Crystal & Space group & Method & Result \\
\hline
monoclinic Ca2AgAl6 & C2/m & r2SCAN & volume of the conventional unit cell 364.0 Å³; number of formula units Z 2 \\
D022 VNi3 & I4/mmm & rev-vdW-DF2 & volume of the conventional unit cell 88.08 Å³; number of formula units Z 2 \\
orthorhombic Ho6Co2In & Immm & PBE & volume of the conventional unit cell 891.0 Å³; number of atoms in the cell 36 \\
simple cubic arsenic & - & MACE-MPA-0 (machine-learned potential) & volume of the conventional unit cell 20.23 Å³; number of atoms in the cell 1 \\
tetragonal EuCu4P3 & P4/mmm & r2SCAN+rVV10 & volume of the conventional unit cell 117.7 Å³; number of formula units Z 1 \\
W2N & P63/mmc & PET-MAD-S 1.6 (machine-learned potential) & volume of the conventional unit cell 72.60 Å³; number of formula units Z 2; volume per atom 12.10 Å³ \\
ScTaO4 & Cmmm & r2SCAN & volume of the conventional unit cell (Z = 2) 143.3 Å³ \\
LuNi2 Laves phase & Fd-3m & r2SCAN+rVV10 & volume of the conventional unit cell (Z = 8) 339.0 Å³ \\
rhombohedral C6F15P & R-3 & HSE06+D3 & volume of the conventional unit cell (hexagonal axes) 1683 Å³; number of atoms in the cell 132 \\
tetragonal bismuth pentafluoride & P4/nbm & r2SCAN+D4 & volume of the conventional unit cell (Z = 2) 131.3 Å³; volume per atom 10.94 Å³ \\
rhombohedral lithium bismuthate & R-3c & MACE-MPA-0+D3(BJ) (machine-learned potential) & volume of the conventional unit cell (hexagonal axes, Z = 6) 365.1 Å³; volume per atom 12.17 Å³ \\
tetragonal V2MnFeRu4 & I4/mmm & PBEsol & volume of the conventional unit cell 205.9 Å³; number of atoms in the cell 16; volume per atom 12.87 Å³ \\
cubic Ba2AgReO6 & Fm-3m & r2SCAN & volume of the conventional unit cell 601.2 Å³; number of atoms in the cell 40 \\
tetragonal TaTiSi & I4/mmm & MACE-MPA-0 (machine-learned potential) & volume of the conventional unit cell 187.8 Å³; number of formula units Z 4 \\
rhombohedral Ti2Ni2InP & R3m & revPBE+U & volume of the conventional unit cell (hexagonal axes, Z = 3) 279.8 Å³; volume per atom 15.54 Å³ \\
trigonal BeSnBi2 & P3m1 & r2SCAN+rVV10 & volume of the conventional unit cell (Z = 20) 2292 Å³ \\
cubic LiNbOsSn & F-43m & MACE-MPA-0+D3(BJ) (machine-learned potential) & volume of the conventional unit cell (16 atoms) 245.7 Å³ \\
orthorhombic ordered In0.8Al0.2P & Imm2 & GFN1-xTB (tight binding) & volume of the conventional unit cell 506.3 Å³; number of atoms in the cell 20; volume per atom 25.32 Å³ \\
orthorhombic Cs2CaO2 & Pna21 & r2SCAN & volume of the conventional unit cell 506.6 Å³; number of atoms in the cell 20 \\
tetragonal Y2Sc2InN5 & I4/mmm & SevenNet-0 (machine-learned potential) & volume of the conventional unit cell 264.8 Å³; number of atoms in the cell 20; volume per atom 13.24 Å³ \\
trigonal ordered ZnS0.25Se0.25Te0.5 & P3m1 & PBE & volume of the conventional unit cell 205.2 Å³; number of atoms in the cell 8; volume per atom 25.65 Å³ \\
WCo7 & P-6m2 & r2SCAN & volume of the conventional unit cell (Z = 1) 88.64 Å³ \\
cubic arsenic tritelluride & Ia-3 & r2SCAN+D4 & volume of the conventional unit cell 1245 Å³; number of atoms in the cell 40; volume per atom 31.12 Å³ \\
rhombohedral B5AlN6 & R3 & MACE-MPA-0 (machine-learned potential) & volume of the conventional unit cell (hexagonal axes) 236.9 Å³; number of atoms in the cell 36 \\